Simulation summary

compound, space group, system, theory, remark, result
hexagonal Ti₄N₃S, "P6₃/mmc, No. 194", -, r2SCAN, -, colour CIELAB (L*) 88; colour CIELAB (a*) -3; colour CIELAB (b*) 18; colour CIELAB (C*) 18
Cd4TeS3, R3m, -, "a calculation of effective masses (r²SCAN on HSE06's structure, without spin-orbit coupling)", -, "distance from the electrons' edge to the other spin's 0.00 eV; electrons' distance to the next band at their edge 1.41 eV; holes' least distance to the next band, among the states near their edge 0.00 eV; hole mass in the lightest direction 0.50 mₑ; distance from the holes' edge to the other spin's 0.00 eV; holes' distance to the next band at their edge 0.00 eV"
B2 MgPd, -, "(111) slab, half a layer of Pd termination above Mg", r2SCAN, -, surface energy 1.41 J/m²
monoclinic PdAu₆Al₂, "C2/m, No. 12", -, r2SCAN, -, states at the Fermi level 0.26 per eV per atom
Ra4CaCu2O6(CO3), Amm2, -, r2SCAN, -, electron density of states mass 2.1 m_e; effective density of conduction states at 300 K 7.5e+19 per cm³; distance to the next conduction band 2.70 eV; hole mass 4.0 m_e; hole density of states mass 5.7 m_e; effective density of valence states at 300 K 3.5e+20 per cm³
tetragonal ZrMo₂N₃, "P4/nmm, No. 129", -, rev-vdW-DF2, doubtful: it includes the strain energy of another functional's geometry, energy of formation -0.86 eV per atom
rhombohedral Fe₆Si, "R-3m, No. 166", "(0001) slab, Si termination above Fe", r2SCAN, -, work function 4.82 eV
monoclinic Ba₃ZnSi₂, "P2₁/c, No. 14", -, r2SCAN, -, elastic constant (C46) 1.1 GPa
SrBiO2Br, Cmcm, -, r2SCAN, -, mean phonon frequency (Sr) 130 cm-1; mean phonon frequency (Bi) 117 cm-1; mean phonon frequency (O) 390 cm-1; mean phonon frequency (Br) 78 cm-1
"amorphous AlMgYOxNy (Al:Mg:Y = 51:29:20, O:N = 77:23)", -, -, r²SCAN+rVV10, a learned potential made the glass; this method failed its lab check; its conductivities tend to be low, Allen-Feldman thermal conductivity (100 K) 0.480 W/(m K); Allen-Feldman thermal conductivity (150 K) 0.726 W/(m K); Allen-Feldman thermal conductivity (200 K) 0.904 W/(m K); Allen-Feldman thermal conductivity (250 K) 1.03 W/(m K); Allen-Feldman thermal conductivity (400 K) 1.24 W/(m K); Allen-Feldman thermal conductivity (500 K) 1.30 W/(m K)
orthorhombic V₆Si₅(110)/fcc Pt(111), -, -, r²SCAN+rVV10, -, work of separation 5.01 J/m²; shortest distance across 2.30 Å; contact potential -0.855 eV
orthorhombic V₅MnFe₆, "Cmmm, No. 65", -, r2SCAN, -, states at the Fermi level 0.70 per eV per atom
orthorhombic Rb₃NbPo₂Se₂, "Fmm2, No. 42", -, r²SCAN+rVV10, -, energy above hull 59 meV/atom; cohesive energy 3.46 eV/atom; density 4.78 g/cm³; formation energy with spin-orbit coupling -0.973 eV/atom
amorphous Al80Si20 oxide, -, -, r²SCAN+rVV10, a learned potential made the glass, harmonic heat capacity (500 K) 1.01 J/(g K); harmonic heat capacity (600 K) 1.06 J/(g K)
rhombohedral Mn₃Cr₃Se₈, "R-3m, No. 166", -, r2SCAN, -, nearest neighbours (Mn–Se) 2.50 Å; nearest neighbours (Cr–Se) 2.56 Å
tetragonal Nb₄NiAs, "P4/mcc, No. 124", -, r2SCAN, -, energy of formation -0.33 eV per atom